DFT results

crystal  symmetry  case  method  result
orthorhombic BiIn<sub>2</sub>Ca<sub>8</sub>  Immm  -  r²SCAN  nearest-neighbour Ca–Bi distance 3.23 Å; nearest-neighbour Ca–In distance 3.36 Å; nearest-neighbour Ca–Ca distance 3.38 Å
orthorhombic AlCo<sub>5</sub>NbTi  Pmm2  neutral aluminum-on-niobium antisite defect (Al<sub>Nb</sub>), periodic cell with 32 atoms  GGA-PBEsol  near-Fermi-level density of states (DOS, window half-width ≈ 0.4 eV) 0.948 states/eV per atom; spin polarization ratio near the Fermi energy -15.37 %; M<sub>tot</sub> per cell 2.856 μB; highest spin magnetic moment among all atomic sites 0.488 μB
rhombohedral ordered ZnTe<sub>0.5</sub>Se<sub>0.5</sub>  R3m  -  HSE06+SOC  S (undoped, τ ∝ 1/DOS, 600 K) -954 μV/K; S (undoped, τ ∝ 1/DOS, 900 K) -672 μV/K
tetragonal CuMgGe  I4/mmm  -  r²SCAN  spectral position of the reflectivity minimum 420 nm; minimum reflectance of the dip 39 %
tetragonal La<sub>3</sub>As<sub>2</sub>O<sub>7</sub>Br  P4<sub>2</sub>/mnm  -  r²SCAN  density-of-states mass of conduction electrons 1.0 mₑ; effective DOS N<sub>c</sub> (T = 300 K) 2.5e+19 cm^-3; energy separation between the two lowest conduction bands 0.23 eV; effective hole mass 1.3 mₑ; DOS effective mass m*<sub>DOS</sub> (holes) 1.5 mₑ; effective density of states at the valence band edge at room temperature 4.7e+19 cm^-3
ZrGe(001) with a MoC(10-10) overlayer  -  -  r²SCAN+rVV10  work per unit area to separate the interface into two free surfaces 2.88 J/m²; d<sub>min</sub> (film–substrate) 2.00 Å; Φ(MoC) − Φ(ZrGe) 1.56 eV
tetragonal Pd<sub>5</sub>Sc<sub>4</sub>Y  P4/mmm  (110)-oriented surface, 4.7 Å thick  r²SCAN  surface formation energy 1.18 J/m²
tetragonal PdWTi<sub>2</sub>  P4/mmm  -  r²SCAN  spectral position of the reflectivity minimum 390 nm; minimum reflectance of the dip 50 %